Calculated properties

Within r²SCAN+rVV10, C22H26CuF6N6O2Si [P-1] is found to have an energy above hull of 207 meV/atom, a cohesive energy of 4.85 eV/atom and a density of 1.75 g/cm³. Within r²SCAN+rVV10, NaBi2Cl7 [P-1] is found to have an energy above hull of 26 meV/atom, a cohesive energy of 2.93 eV/atom, a density of 4.15 g/cm³ and a formation energy with spin-orbit coupling of -1.301 eV/atom. Within r²SCAN+rVV10, IrTe2Cl [R3m] is found to have an energy above hull of 150 meV/atom, a cohesive energy of 3.89 eV/atom, a density of 7.19 g/cm³ and a formation energy with spin-orbit coupling of -0.390 eV/atom. Hf2ON2 [P1] was studied in r²SCAN, where its energy above hull equals 0.0 meV/atom, its cohesive energy equals 7.50 eV/atom, its density equals 10.49 g/cm³ and its formation energy with spin-orbit coupling equals -2.465 eV/atom. AgTa(AsO4)2 [P-3m1] was studied in r²SCAN, where its energy above hull equals 75 meV/atom, its cohesive energy equals 4.91 eV/atom, its density equals 5.63 g/cm³ and its formation energy with spin-orbit coupling equals -1.632 eV/atom. Ac2BiScS6 [P21/c] was studied in r²SCAN+rVV10, where its energy above hull equals 18 meV/atom, its cohesive energy equals 5.25 eV/atom, its density equals 5.87 g/cm³ and its formation energy with spin-orbit coupling equals -1.919 eV/atom. Within r²SCAN+rVV10, Zn2(O2)F4 [Cm] is found to have an energy above hull of 71 meV/atom, a cohesive energy of 3.49 eV/atom and a density of 3.93 g/cm³. BiSe2 [C2/m] was studied in r²SCAN+rVV10, where its energy above hull equals 40 meV/atom, its cohesive energy equals 2.98 eV/atom, its density equals 7.29 g/cm³ and its formation energy with spin-orbit coupling equals -0.241 eV/atom. Within r²SCAN, antipovite (Cu5O2(PO4)2) is found to have an energy above hull of 6 meV/atom, a cohesive energy of 4.66 eV/atom and a density of 4.63 g/cm³. PbBrCl [Pnma] was studied in r²SCAN+rVV10, where its energy above hull equals 0.0 meV/atom, its cohesive energy equals 3.24 eV/atom, its density equals 6.58 g/cm³ and its formation energy with spin-orbit coupling equals -1.172 eV/atom. C15H15CuNO5 [P21] was studied in r²SCAN+rVV10, where its energy above hull equals 181 meV/atom, its cohesive energy equals 5.01 eV/atom and its density equals 1.74 g/cm³. Within r²SCAN+rVV10, C12H10Ho2O16 [P-1] (remark: 4f levels left out) is found to have an energy above hull of 83 meV/atom and a density of 3.16 g/cm³.